DFT results

DFT (r2SCAN) gives ZnPdMg (Cmcm) a bulk modulus of 83 GPa.
DFT (r2SCAN) gives the (001) surface of Ca2GaRuO6 (P21/c) (ending in Ca2O2 over 2 O, from the bulk band edges) a CBM depth below vacuum of 2.8 eV.
DFT (PBEsol) gives MoTa5 (P-3m1) a bulk modulus of 217 GPa.
an independent-particle absorption spectrum (r²SCAN+rVV10, shifted to HSE06's gap) predicts that Cd9Ga4Te11 (Pmm2) has a calculated optical absorption edge minus bandgap of 0.21 eV, a birefringence Δn at 589 nm of 0.150 and an index of refraction at 589 nm of 3.35.
PET-MAD-S 1.6 (machine-learned potential) predicts that Ra2NaO6Br (Fm-3m) has a Hill shear modulus of 50.99 GPa, a VRH-averaged elastic modulus E of 125.5 GPa, a C11 of 139.1 GPa, a C12 of 46.62 GPa, a C44 of 54.42 GPa and a polycrystalline Poisson's ratio ν (Hill average) of 0.230.
HSE06 with spin–orbit coupling gives NaGe3P3 (Pmc21) an undoped electrical conductivity over relaxation time along the a axis at 900 K of 0.00011 ×10¹⁸ per Ω m s, an undoped conductivity σ along lattice vector b divided by scattering time τ at 900 K of 7.3e-05 ×10¹⁸ per Ω m s and a c-axis electrical conductivity per relaxation time σ/τ of the undoped material at 900 K of 0.00012 ×10¹⁸ per Ω m s.
r²SCAN+rVV10 predicts that AlGeSe (R-3m) (remark: without LO-TO splitting) has a highest-frequency Γ mode without LO–TO splitting of 417 cm⁻¹.
DFT (r2SCAN) predicts that Gd2SrF8 (C2/m) has a magnetic moment of 0.0 μ_B/atom.
PET-OMat-S+D3(BJ) (machine-learned potential) predicts that Hg2SbI2 (P-1) has a ΔHf of -0.4 eV per atom.
HISS predicts that a (100) slab of BiSnAg (I4mm) (d_slab = 6.7 Å) (remark: doubtful: it includes the strain energy of another functional's geometry) has an E_surf of 0.4 J/m2.
DFT (r2SCAN) predicts that MgCrO4 (magnesium chromate) (Cmcm) (calculated at 300 K) has a frequency below which phonons contribute 50% of κL in 100 nm grains of 115 cm⁻¹ and a frequency below which phonons contribute 90% of κL in 100 nm grains of 253 cm⁻¹.
r²SCAN+rVV10 predicts that WTe2 (001) [Pmn21] grown on Mg3Nb6O11 (0001) [P-3m1] has a closest atomic contact across the interface of 2.73 angstrom and an interface dipole potential of 1.28 eV.
DFT (r2SCAN) gives Pd2BaS4 (P21/m) a hole effective mass at 22° from the c* axis of 1.2 m_e, a hole mass along the b-axis of 2.4 m_e and a valence-band hole effective mass at an angle of 22° to a of 3.3 m_e.
PBEsol+SOC predicts that Hf2Co3NiSi4 (P-4m2) has a magnetic moment of 0.1 μ_B/atom.
r²SCAN+rVV10 predicts that Cs2Se4S (P-1) has an energy offset between the first and second valence bands of 0.16 eV.
hybrid DFT (HSE06) gives SrLaAsTe (R3m) a calculated band-gap energy of 1.3 eV.